{"compound": "Mo5Pt3", "space_group": "Cmmm", "method": "r²SCAN", "unscreened plasma energy of free electrons [eV]": 4.99, "least unscreened plasma energy over polarisations [eV]": 4.29, "plasmonic quality −ε1/ε2 at 633 nm": 0.21, "sunlight absorbed by an opaque piece [%]": 31, "daylight through a 10 nm film [%]": 13, "width of hyperbolic range [eV]": 0.00}
{"compound": "Ta5Nb2W5", "space_group": "C2/m, no. 12", "method": "r²SCAN", "unscreened plasma energy of free electrons [eV]": 6.08, "least unscreened plasma energy over polarisations [eV]": 5.80, "lowest plasmon [eV]": 23.65, "plasmonic quality −ε1/ε2 at 633 nm": 0.05, "sunlight absorbed by an opaque piece [%]": 35, "daylight through a 10 nm film [%]": 21}
{"compound": "Ta2Rh3Ir3", "space_group": "Pmmm, no. 47", "method": "r²SCAN", "unscreened plasma energy of free electrons [eV]": 5.32, "least unscreened plasma energy over polarisations [eV]": 4.93, "sunlight absorbed by an opaque piece [%]": 41, "daylight through a 10 nm film [%]": 10, "width of hyperbolic range [eV]": 0.00, "mean interband ε2 from 800 to 2500 nm": 27}
{"compound": "Zr4ZnGa3", "space_group": "Pmm2, no. 25", "method": "r²SCAN", "unscreened plasma energy of free electrons [eV]": 3.77, "least unscreened plasma energy over polarisations [eV]": 2.76, "lowest plasmon [eV]": 15.63, "sunlight absorbed by an opaque piece [%]": 49, "daylight through a 10 nm film [%]": 41, "width of hyperbolic range [eV]": 0.00}
{"compound": "Y5Rh4Cu", "space_group": "P4/mmm, no. 123", "method": "r²SCAN", "unscreened plasma energy of free electrons [eV]": 4.31, "least unscreened plasma energy over polarisations [eV]": 3.95, "lowest plasmon [eV]": 11.48, "plasmonic quality −ε1/ε2 at 633 nm": 0.66, "sunlight absorbed by an opaque piece [%]": 39, "daylight through a 10 nm film [%]": 48}
{"compound": "Sc3ZnAl3Ge2", "space_group": "P-62m, no. 189", "method": "r²SCAN", "unscreened plasma energy of free electrons [eV]": 3.18, "least unscreened plasma energy over polarisations [eV]": 2.90, "lowest plasmon [eV]": 15.59, "sunlight absorbed by an opaque piece [%]": 44, "daylight through a 10 nm film [%]": 15, "width of hyperbolic range [eV]": 0.00}
{"compound": "IrPd2Ga2", "space_group": "Cmmm, no. 65", "method": "r²SCAN", "unscreened plasma energy of free electrons [eV]": 5.28, "least unscreened plasma energy over polarisations [eV]": 4.71, "lowest plasmon [eV]": 15.09, "plasmonic quality −ε1/ε2 at 633 nm": 0.06, "sunlight absorbed by an opaque piece [%]": 44, "daylight through a 10 nm film [%]": 31}
{"compound": "Ca2Pd3P4", "space_group": "I4/mmm", "method": "r²SCAN", "unscreened plasma energy of free electrons [eV]": 4.05, "least unscreened plasma energy over polarisations [eV]": 1.55, "lowest plasmon [eV]": 16.35, "plasmonic quality −ε1/ε2 at 633 nm": 0.63, "sunlight absorbed by an opaque piece [%]": 41, "daylight through a 10 nm film [%]": 42}